Simulation summary

CaSn(AsO₄)₂ in C2/m, no. 12, free holes / r2SCAN + SOC / Seebeck coefficient at 600 K and a carrier concentration of 1e+18 cm⁻³ 761 uV/K / Seebeck coefficient at 600 K and a carrier concentration of 1e+19 cm⁻³ 562 uV/K / Seebeck coefficient at 600 K and a carrier concentration of 1e+20 cm⁻³ 364 uV/K / Seebeck coefficient at 600 K and a carrier concentration of 1e+21 cm⁻³ 167 uV/K